Simulation summary

Formula & Space group & Method & Hyperbolic bandwidth [eV] & Mean ε2 over 800–2500 nm (interband only, no Drude term) \\
\hline
ordered Ba₀.₇₅Ca₀.₂₅Mg & P4/mmm & DFT-r2SCAN & 0.00 & 23 \\
HfCo5B2 & Immm & DFT-r2SCAN & 0.00 & 51 \\
Al₃Zn₃Sc₂ & Pm & DFT-r2SCAN & 0.00 & 36 \\
AuIrBa₂N & P4/mmm & r2SCAN+rVV10 & 0.17 & 9.3 \\
SnAlPt₂Sr & P4/nmm & DFT-r2SCAN & 0.00 & 35 \\
Ga₅RuMg & P4/mmm & DFT-r2SCAN & 0.00 & 40 \\
InZnAg₂ & P4/mmm & DFT-r2SCAN & 0.00 & 43 \\
Rh₆MgSc₅ & Immm & DFT-r2SCAN & 0.00 & 43 \\
YSc2S4 & Cmcm & DFT-r2SCAN & 0.29 & 8.1 \\
Sn₄Pd₄Ba₃ & Immm & DFT-r2SCAN & 0.00 & 35 \\
Ca2RhIn8 & P4/mmm & DFT-r2SCAN & 0.00 & 61 \\
ordered Ba₀.₈Ca₀.₂Zn & P4/mmm & DFT-r2SCAN & 0.00 & 26 \\
Al₄Cu₃PtLa₂ & P4̄m2 & DFT-r2SCAN & 0.00 & 35 \\
SmPd2Ge2 & I4/mmm & DFT-r2SCAN & 0.00 & 25 \\
Sn₂GaInSr₃ & Imm2 & DFT-r2SCAN & 0.51 & 9.7 \\
Ca4AuIn & P21/m & DFT-r2SCAN & 0.00 & 35 \\
Pd₂SrBaAs₄ & Amm2 & DFT-r2SCAN & 0.00 & 27 \\
Pt₄MgGe₂ & P4₂/mnm & DFT-r2SCAN & 0.00 & 35 \\
In₄AgPt₃Ba₂ & P4̄m2 & DFT-r2SCAN & 0.00 & 35 \\
SnZnAu₄Sc₂ & R3̄m & DFT-r2SCAN & 0.00 & 44 \\
MnPdGe & P-62m & DFT-r2SCAN & 0.00 & 27 \\
Ni₂Sc₂Ca & P4/mbm & DFT-r2SCAN & 0.00 & 31 \\
TaNb12Rh3 & Pmmm & DFT-r2SCAN & 0.00 & 73 \\
AlNiPd₂ & I4/mmm & DFT-r2SCAN & 0.00 & 43 \\